Formula	Space group	Method	Result	experiment
InScN2	P-4m2	PBEsol	orientationally averaged refractive index in the long-wavelength limit 2.624	-
cubic GaP	-	GW (G₀W₀@LDA)	theoretical minimum direct band gap 2.665 eV	smallest direct gap = 2.78 eV (298 K, at zone centre)
Bi2HgI2	R-3m, rhombohedral	vdW-DF3-opt2	formation energy per atom -0.11 eV atom⁻¹	-
Sr2PdSe3	Immm, orthorhombic	PBEsol	density of electronic states g(E) within roughly 0.2 eV on either side of the Fermi level 0.474 states/eV per atom; arithmetic mean of the Voigt and Reuss shear moduli 22.71 GPa; Young's modulus (Voigt–Reuss–Hill average) 59.17 GPa; ν (Hill average) 0.303; longitudinal acoustic velocity (polycrystalline average) 3.834 km/s; transverse wave speed cT in a polycrystalline solid 2.039 km/s	-
Cu2O	Pn-3m, cubic	r2SCAN	density 6.21 g/cm3; formation energy with respect to competing phases 27 meV per atom; E_coh 4.03 eV atom⁻¹	density = 6 g/cm³ (293 to 298 K), cohesive energy = 3.77 eV per atom (heats of formation)
ZnCoS2	I-42d, tetragonal	r2SCAN	V/N 18.8 Å³/atom	-
Eu3Pt7B2	R-3m, rhombohedral	r2SCAN	maximum local magnetic moment 6.82 Bohr magnetons; magnetic polarization J 1.19 T; Fermi-level spin polarization magnitude 64 %; energy of the lowest non-ferromagnetic order relative to the ferromagnetic state 14 meV per magnetic atom	-
KSn2Sb2	R-3m, rhombohedral	isotropic Eliashberg theory in PBEsol	superconducting critical temperature Tc from the isotropic Eliashberg equations 2.5 K	-